holmium stannate (Fd-3m)
functional: DFT (r2SCAN)
G: 105 GPa
elastic modulus: 267 GPa
lateral contraction ratio ν: 0.27
ρ: 8.13 g/cm³
incompressibility K: 191 GPa
universal anisotropy factor A_U: 0.03

FePd6Au (P4/mmm), keeping the FePd6Ni lattice
functional: DFT (PBEsol)
density of states within about 0.2 eV of the Fermi energy: 0.931 states/eV per atom
spin polarization near E_F: -24.05 %
maximum spin magnetic moment on a single atom: 3.256 μ_B

Zn2SiTe4 (I-42m)
functional: r2SCAN+rVV10 and r2SCAN
longitudinal piezoelectric e constant maximised over direction: 0.07 C/m²
largest longitudinal piezoelectric charge coefficient: 1.3 pC/N
largest shear component of the piezoelectric strain tensor: 3.4 pC/N
magnitude of the hydrostatic piezoelectric coefficient d_h: 0.0 pC/N
maximum longitudinal piezoelectric voltage coefficient: 13.8 mV m/N
max. thickness-mode k²: 0.1 %

LiCaMgSiN3 (C2/m), at 300 K
functional: DFT (r2SCAN)
phonon thermal conductivity along the a axis: 6.1 W/m-K
lattice thermal conductivity along the b axis: 4.6 W/m-K
lattice thermal conductivity along the c axis: 6.0 W/m-K

Ni3Ge2 (Pnma)
functional: DFT (r2SCAN)
formation enthalpy: -0.27 eV atom⁻¹

lonsdaleite silicon
functional: DFT (r2SCAN)
⟨V_Bader⟩(Si): 20.2 Å^3

RbSc5Te8 (C2/m)
functional: r2SCAN+SOC
remark: The undoped crystal's own electrons and holes change the coefficient by 10 μV/K or more up to 10¹⁹ per cm³ at 600 K and up to 10¹⁹ at 900 K, and the second set's often at heavier doping and lower temperature too. Those values hang on the gap, and on giving electrons and holes the same relaxation time. r2SCAN usually makes a gap too narrow. HSE06 gives these bands a gap of 0.71 eV
Seebeck coeff. (intrinsic, 3rd most conductive direction, 300 K): 132 μV K⁻¹
Seebeck coeff. (intrinsic, 3rd most conductive direction, 600 K): 131 μV K⁻¹
Seebeck coeff. (intrinsic, 3rd most conductive direction, 900 K): 156 μV K⁻¹

OsSnPb (Ima2)
functional: hybrid DFT (HSE06)
formation enthalpy: 0.39 eV atom⁻¹